First-principles data

HCl in Cmc21
functional: r²SCAN+D4
electric field gradient V$_{zz}$ at the Cl site: 28.24 10²¹ V/m²
η$_Q$(Cl): 0.18
ν$_{NQR}$(³⁵Cl): 28.04 MHz
³⁵Cl nuclear quadrupole coupling constant: 55.78 MHz

rhombohedral GaSeCl$_7$ in R3m
functional: r²SCAN+D4
electric field gradient V$_{zz}$ at the Cl site: 36.43 10²¹ V/m²
η$_Q$(Cl): 0.01
ν$_{NQR}$(³⁵Cl): 35.98 MHz
³⁵Cl nuclear quadrupole coupling constant: 71.97 MHz